First-principles data

r2SCAN+U+rVV10 gives RbLi2MnCl6 in P1, #1 a mean electron mass of 6.10 m_e. r2SCAN's bands fitted to HSE06's (with spin-orbit coupling) predicts that Hf3Co2Cu2Sb4 in P-4m2, #115 (temperature: 300, bands: hse06, carriers: electrons, doping: 19) has a band gap of the bands used, in HSE06 with spin-orbit coupling of 0.41 eV. DFT (r2SCAN) gives TaMnAl in R-3m, #166 an energy of formation of -0.2 eV/atom. r2SCAN+rVV10 with HSE06 band edges gives P-3c1 Mg4Ta2O9(0001) contacted by R-3m Pt3Te4(0001) (remark: this method failed a lab check: a barrier's change between two metals on one substrate) an electron barrier of 4.07 eV and a hole barrier of 1.82 eV. DFT (r2SCAN) predicts that Ta3Ag/a-SiO2 (remark: a learned potential made the glass) has an effective work function of 3.882 eV, a work function of the parted electrode of 3.844 eV and a unrelaxed work of separation of 1.208 J/m². DFT (r2SCAN) gives Cd6Si6O17(OH)2 in P-1, #2 a nearest neighbours (H–O) of 0.97 Å, a nearest neighbours (Si–O) of 1.60 Å and a nearest neighbours (Cd–O) of 2.26 Å. r2SCAN+rVV10 predicts that Pm-3m LaPd3(111) grown on P6_3/mmc InGaO3(0001) has a shortest distance across of 2.16 Å and an interface dipole of -1.14 eV. DFT (r2SCAN) predicts that the (11-20) surface of CoAg2Cu in R3m (4.1 Å film) has a surface energy of 1.3 J/m2.